r2SCAN+rVV10 run on Y6Ge2PTe3 (C2/m) finished: reflectance (450 nm) = 32 %, reflectance (550 nm) = 34 %, reflectance (633 nm) = 37 %, reflectance (650 nm) = 37 %
r2SCAN meta-GGA run on DyCd (Pm-3m) finished: reflectance (450 nm) = 47 %, reflectance (550 nm) = 48 %, reflectance (633 nm) = 51 %, reflectance (650 nm) = 51 %
r2SCAN meta-GGA run on AgPtSr (P2_1/c) finished: reflectance (450 nm) = 42 %, reflectance (550 nm) = 44 %, reflectance (633 nm) = 45 %, reflectance (650 nm) = 45 %
r2SCAN meta-GGA run on W3V2 (P-1) finished: reflectance (450 nm) = 55 %, reflectance (550 nm) = 55 %, reflectance (633 nm) = 58 %, reflectance (650 nm) = 58 %
r2SCAN meta-GGA run on Ru5Zr4Mg (P4/mmm) finished: reflectance (450 nm) = 50 %, reflectance (550 nm) = 47 %, reflectance (633 nm) = 50 %, reflectance (650 nm) = 50 %
r2SCAN meta-GGA run on In2Ba4P (I4/mmm) finished: reflectance (450 nm) = 35 %, reflectance (550 nm) = 37 %, reflectance (633 nm) = 33 %, reflectance (650 nm) = 34 %
r2SCAN meta-GGA run on Ga2Pt9Hf (P4/mmm) finished: reflectance (450 nm) = 64 %, reflectance (550 nm) = 61 %, reflectance (633 nm) = 57 %, reflectance (650 nm) = 57 %
r2SCAN meta-GGA run on Pd3Mn2 (I4/mmm) finished: reflectance (450 nm) = 62 %, reflectance (550 nm) = 62 %, reflectance (633 nm) = 60 %, reflectance (650 nm) = 59 %